DFT results

r2SCAN predicts that Sc<sub>4</sub>Ni<sub>2</sub>In<sub>5</sub> [P2/m] has an In 5p orbital occupancy per atom of 2.3 and an occupied In 5p band center relative to the Fermi level of -2.72 eV.
r2SCAN gives CaPt<sub>4</sub>Zn<sub>8</sub> [I4/mmm] a bandwidth of hyperbolic dispersion of 0.00 eV and an average imaginary part of the interband relative permittivity (800–2500 nm) of 37.